Computed values

BiRuO3 [P4mm]
functional: DFT-LDA
volume of the conventional unit cell (5 atoms): 61.48 Å³

Rb2PbSe2O8 [R-3m]
functional: OFR2
volume of the conventional unit cell (hexagonal axes): 627.6 Å³
number of atoms in the cell: 39

Cd2MgSbBi [No. 36]
functional: DFT (PBEsol)
unit cell volume (20 atoms): 497.2 Å³

strontium lanthanum gallate (SrLaGaO4) [No. 107]
functional: WC
conventional cell volume: 186.3 Å³
number of formula units Z: 2

Ag2Pm3 [No. 123]
functional: r2SCAN meta-GGA
conventional cell volume (Z = 2): 274.4 Å³

TiPtBiO6 [No. 5]
functional: HSE06+D3
cell volume V (Z = 8): 814.3 Å³

Al4Ga4P3As5 [No. 6]
functional: MACE-MPA-0 (machine-learned potential)
unit cell volume: 360.9 Å³
number of formula units Z: 1
volume per atom: 22.56 Å³

InS2 [C2/m]
functional: r2SCAN+D3(BJ)
volume of the conventional unit cell: 272.9 Å³
number of atoms in the cell: 12
volume per atom: 22.74 Å³

ZnMgLi2 [No. 216]
functional: DFT (PBE)
conventional cell volume: 279.4 Å³
number of atoms in the cell: 16

3R-niobium diselenide
functional: GFN1-xTB (tight binding)
unit cell volume (hexagonal axes): 158.8 Å³
number of formula units Z: 3

YZrP2 [P4/mmm]
functional: vdW-DF-cx
unit cell volume: 79.83 Å³
number of formula units Z: 1
volume per atom: 19.96 Å³

lead chloride (PbCl2) [No. 186]
functional: rev-vdW-DF2
conventional cell volume: 183.8 Å³
number of atoms in the cell: 6
volume per atom: 30.63 Å³

RuLiZn2 [P4/mmm]
functional: r2SCAN meta-GGA
cell volume (4 atoms): 52.62 Å³

KCsS [No. 166]
functional: HSE06 hybrid DFT
cell volume V (hexagonal axes): 718.8 Å³
number of formula units Z: 6

Na6AsPS4Se4 [No. 1]
functional: DFT (PBEsol)
volume of the unit cell: 361.2 Å³
number of formula units Z: 1
volume per atom: 22.58 Å³

InAgRb2F6 [No. 225]
functional: HSE06 hybrid DFT
unit-cell volume (40 atoms): 732.4 Å³

Ba4Cd21Te5 [P321]
functional: r2SCAN+rVV10
unit cell volume: 849.3 Å³
number of atoms in the cell: 30
volume per atom: 28.31 Å³

Ag2GeSiSe4 [Fmm2]
functional: SevenNet-l3i5 (machine-learned potential)
unit cell volume: 827.5 Å³
number of atoms in the cell: 32
volume per atom: 25.86 Å³

rock-salt magnesium sulfide
functional: r2SCAN+rVV10
unit cell volume: 139.2 Å³
number of formula units Z: 4

Ca3MgTe4 [Pm-3m]
functional: PET-OMAD-S (machine-learned potential)
unit-cell volume (8 atoms): 239.0 Å³

1T-zirconium ditelluride
functional: rVV10
unit cell volume (3 atoms): 93.99 Å³

Al4Ga3In3P6Sb4 [No. 8]
functional: DFT (PBEsol)
unit cell volume (40 atoms): 1003 Å³
volume per atom: 25.08 Å³

Ca4N2ClI [No. 166]
functional: mBEEF
unit-cell volume (hexagonal axes): 516.2 Å³
number of atoms in the cell: 24

Hf2Al4C5 [R-3m]
functional: r2SCAN meta-GGA
conventional cell volume (hexagonal axes, 33 atoms): 388.7 Å³